First-principles data

* RbYbZrF7 (Cmcm): r²SCAN shifted to the HSE06 gap refractive index n along [100] at λ = 589 nm 1.81, refractive index at 589 nm for light polarized along b 2.43, refractive index at 589 nm for light polarized along c 2.32
* Ba4Cu2Sc2O9 (#69): r²SCAN shifted to the HSE06 gap refractive index n along [100] at λ = 589 nm 1.99, refractive index at 589 nm for light polarized along b 3.06, refractive index at 589 nm for light polarized along c 2.39
* C12H16N4NiO4S (#15): r²SCAN+rVV10 shifted to the HSE06 gap refractive index at 589 nm nearly normal to the ab plane 1.62, refractive index at 589 nm for light polarized along b 1.71, index of refraction at 9° to the a-axis for a wavelength of 589 nm 1.84
* KIrF5 (#15): r²SCAN shifted to the HSE06 gap index of refraction at 18° to the a-axis for a wavelength of 589 nm 1.66, refractive index at 589 nm for light polarized along b 1.67, n (λ = 589 nm, E at 14° to c) 1.70